DFT results

We ran r²SCAN with HSE06 band edges on Se on Ga's site in defect chalcopyrite ZnGa2Se4 [I-4] (site 2b at 0 0 0.5) (remark: further charges may be stable) and found that its emission width at 300 K (hole capture at charge -1) is 0.30 eV.

When a fluorine vacancy defect in CaF2 [Fm-3m, #225] is calculated with r²SCAN with HSE06 band edges, the emission width at 300 K (hole capture at charge 0) is 0.79 eV.

When O vacancy in MgAl2O4 spinel [Fd-3m] is calculated with HSE06 (remark: further charges may be stable), the emission width at 300 K (electron capture at charge +2) is 0.82 eV.

We ran r²SCAN+rVV10 with HSE06 band edges on hydrogen at an interstitial site in 3R-WSe2 and found that its emission width at 300 K (hole capture at charge 0) is 0.17 eV.

When Mg on Sc's site in BaSc2Si3O10 [P21/m] is calculated with r²SCAN with HSE06 band edges, the emission width at 300 K (electron capture at charge 0) is 0.71 eV.

We ran r²SCAN with HSE06 band edges on a silicon-for-titanium substitution in TiO2-II [Pbcn, #60] and found that its emission width at 300 K (electron capture at charge +1) is 0.64 eV.

When a niobium-on-lithium antisite in Nb3LiO8 [Cmcm, #63] is calculated with r²SCAN with HSE06 band edges (remark: further charges may be stable), the emission width at 300 K (hole capture at charge +3) is 0.67 eV.

We ran r²SCAN with HSE06 band edges on a cobalt-for-calcium substitution in walstromite (Ca2BaSi3O9) (Wyckoff site 2i, x = 0.27, y = 0.22, z = 0.49) and found that its emission width at 300 K (electron capture at charge +1) is 0.74 eV.

When a chromium-for-arsenic substitution in AuAsO4 [C2/c, #15] is calculated with r²SCAN with HSE06 band edges, the emission width at 300 K (electron capture at charge +1) is 0.42 eV.

When a selenium vacancy defect in AlAgTeSe [I212121, #24] is calculated with r²SCAN+rVV10 with HSE06 band edges, the emission width at 300 K (hole capture at charge -1) is 0.24 eV.

We ran r²SCAN with HSE06 band edges on a nitrogen self-interstitial in ordered Ga0.125Al0.875N [Cm, #8] and found that its emission width at 300 K (hole capture at charge -1) is 0.70 eV.

We ran r²SCAN with HSE06 band edges on a fluorine-for-oxygen substitution in CaP4O11 [Cmce, #64] (Wyck. 8f, x/a = 0, y/b = 0.13, z/c = 0.4) and found that its emission width at 300 K (hole capture at charge -1) is 0.92 eV.

We ran r²SCAN with HSE06 band edges on Mn on Al's site in Al2O3 [Pbcn] (remark: further charges may be stable) and found that its emission width at 300 K (hole capture at charge -1) is 0.80 eV.

We ran r²SCAN+rVV10 with HSE06 band edges on a molybdenum-on-hafnium antisite in α-Mo2HfO8 (2b site (0, 0, 0)) and found that its emission width at 300 K (electron capture at charge +2) is 0.57 eV.

We ran r²SCAN with HSE06 band edges on a fluorine-for-oxygen substitution in TaAlO4 [C2/m, #12] (Wyckoff site 4i, x = 0.14, y = 0, z = 0.03) and found that its emission width at 300 K (hole capture at charge 0) is 0.61 eV.

We ran r²SCAN+rVV10 with HSE06 band edges on a selenium vacancy defect in TeSe5 [C2, #5] (4c (0.11, 0.61, 0.34)) (remark: further charges may be stable) and found that its emission width at 300 K (hole capture at charge -2) is 0.28 eV.

When an oxygen-for-phosphorus substitution in CdSiAsP [I212121, #24] is calculated with r²SCAN with HSE06 band edges (remark: further charges may be stable), the emission width at 300 K (hole capture at charge -1) is 0.46 eV.

When O vacancy in BaY2O4 [Pnma] (site 4c at 0.07 0.25 0.57) is calculated with DD-RSH-CAM (remark: further charges may be stable), the emission width at 300 K (hole capture at charge +1) is 0.59 eV.

When a calcium-for-praseodymium substitution in Pr2(HPO3)3·H2O [P21/c, #14] (crystallographic site 4e, x/a = 0.09, y/b = 0.21, z/c = 0.46) is calculated with r²SCAN with HSE06 band edges (remark: further charges may be stable), the emission width at 300 K (electron capture at charge 0) is 0.76 eV.

We ran r²SCAN with HSE06 band edges on a zirconium-for-yttrium substitution in Y2SrS4 [Pnma, #62] (4c (0.08, 0.25, 0.9)) (remark: further charges may be stable) and found that its emission width at 300 K (hole capture at charge 0) is 0.37 eV.

When a phosphorus self-interstitial in chalcopyrite Ga0.5Al0.5P is calculated with r²SCAN with HSE06 band edges (remark: further charges may be stable), the emission width at 300 K (hole capture at charge -1) is 0.28 eV.

We ran r²SCAN with HSE06 band edges on an oxygen vacancy defect in SnPtCa2O6 [P21/c, #14] (crystallographic site 4e, x/a = 0.14, y/b = 0.2, z/c = 0.45) and found that its emission width at 300 K (electron capture at charge +1) is 0.50 eV.

When Se vacancy in RbAuSe [Cmcm] is calculated with r²SCAN+rVV10 with HSE06 band edges, the emission width at 300 K (hole capture at charge -2) is 0.45 eV.

We ran r²SCAN with HSE06 band edges on a zirconium-for-lanthanum substitution in AgLa3SiS7 [P63, #173] (remark: further charges may be stable) and found that its emission width at 300 K (hole capture at charge 0) is 0.35 eV.

When a cobalt-for-zinc substitution in Zn2MoO7Te [P21, #4] (at (0.02, 0, 0.26), Wyckoff 2a) is calculated with r²SCAN with HSE06 band edges, the emission width at 300 K (electron capture at charge +1) is 0.56 eV.

We ran r²SCAN with HSE06 band edges on a zinc vacancy defect in spinel In2ZnO4 [Fd-3m, #227] and found that its emission width at 300 K (electron capture at charge -1) is 0.54 eV.

We ran r²SCAN+rVV10 with HSE06 band edges on a tin self-interstitial in 2H-SnS2 [P-3m1, #164] (remark: further charges may be stable) and found that its emission width at 300 K (electron capture at charge +3) is 0.24 eV.

We ran r²SCAN with HSE06 band edges on Cl on O's site in Bi2Ti2O7 [C2/m] (site 8j at 0.23 0.33 0.74) (remark: further charges may be stable) and found that its emission width at 300 K (hole capture at charge 0) is 0.63 eV.

When a calcium vacancy defect in tetragonal garnet CaGeO3 (Wyck. 16f, x/a = 0.12, y/b = 0.0, z/c = 0.25) is calculated with r²SCAN with HSE06 band edges (remark: further charges may be stable), the emission width at 300 K (electron capture at charge -1) is 0.69 eV.

We ran r²SCAN with HSE06 band edges on a chlorine-for-oxygen substitution in WSc2O6 [P42/mnm, #136] (4f position, fractional coordinates 0.29, 0.29, 0) (remark: further charges may be stable) and found that its emission width at 300 K (hole capture at charge 0) is 0.67 eV.

We ran r²SCAN with HSE06 band edges on a magnesium vacancy defect in MgZn2As2O8 [P21/c, #14] (remark: further charges may be stable) and found that its emission width at 300 K (electron capture at charge -1) is 0.73 eV.

We ran r²SCAN with HSE06 band edges on a zirconium-on-strontium antisite in tetragonal ZrSrO3 [I4/mcm, #140] (remark: further charges may be stable; The perfect crystal gains by a distortion that a defect or a carrier set off in another calculation, so it is probably unstable at 0 K, and these numbers are for the undistorted form) and found that its emission width at 300 K (hole capture at charge +1) is 0.64 eV.